DFT results

Within G₀W₀@r2SCAN, GaAl$_{2}$C (space group No. 156) is found to have a τ$_{e}$ at 2 eV (G₀W₀) of 15.4 fs, an inelastic mean free path of electrons at 2 eV from one-shot GW of 12.2 nm, an inelastic mean free path of electrons at 5 eV from one-shot GW of 2.5 nm, a G0W0 quasiparticle lifetime of holes 2 eV below the Fermi level of 2.7 fs and a hot-hole inelastic mean free path λ$_{h}$ at 2 eV from one-shot GW of 1.4 nm.
Ta$_{3}$Mo (space group No. 71) was studied in G₀W₀@r2SCAN, where its τ$_{e}$ at 2 eV (G₀W₀) equals 10.4 fs, its inelastic mean free path of electrons at 2 eV from one-shot GW equals 6.7 nm, its inelastic mean free path of electrons at 5 eV from one-shot GW equals 0.9 nm, its G0W0 quasiparticle lifetime of holes 2 eV below the Fermi level equals 3.7 fs and its hot-hole inelastic mean free path λ$_{h}$ at 2 eV from one-shot GW equals 1.1 nm.
Within G₀W₀@r2SCAN, Y$_{2}$CoIn$_{8}$ (space group No. 123) is found to have a τ$_{e}$ at 2 eV (G₀W₀) of 13.1 fs, an inelastic mean free path of electrons at 2 eV from one-shot GW of 6.4 nm, an inelastic mean free path of electrons at 5 eV from one-shot GW of 1.4 nm, a G0W0 quasiparticle lifetime of holes 2 eV below the Fermi level of 4.4 fs and a hot-hole inelastic mean free path λ$_{h}$ at 2 eV from one-shot GW of 1.7 nm.
Within G₀W₀@r2SCAN, Pt$_{2}$Au$_{4}$Al (space group No. 139) is found to have a τ$_{e}$ at 2 eV (G₀W₀) of 14.7 fs, an inelastic mean free path of electrons at 2 eV from one-shot GW of 18.2 nm, an inelastic mean free path of electrons at 5 eV from one-shot GW of 3.5 nm, a G0W0 quasiparticle lifetime of holes 2 eV below the Fermi level of 16.2 fs and a hot-hole inelastic mean free path λ$_{h}$ at 2 eV from one-shot GW of 4.2 nm.
Within G₀W₀@r2SCAN, Nb$_{2}$S (space group No. 12) is found to have a τ$_{e}$ at 2 eV (G₀W₀) of 7.7 fs, an inelastic mean free path of electrons at 2 eV from one-shot GW of 2.0 nm, an inelastic mean free path of electrons at 5 eV from one-shot GW of 0.5 nm, a G0W0 quasiparticle lifetime of holes 2 eV below the Fermi level of 5.9 fs and a hot-hole inelastic mean free path λ$_{h}$ at 2 eV from one-shot GW of 1.0 nm.